Simulation summary

We ran r2SCAN meta-GGA on Sn4As3S (space group Amm2) and found that its unit cell volume is 384.8 Å³ and its number of atoms in the cell is 16.
We ran MACE-MPA-0 (machine-learned potential) on WSeO6 (space group Fm-3m) and found that its unit cell volume is 411.4 Å³ and its number of formula units Z is 4.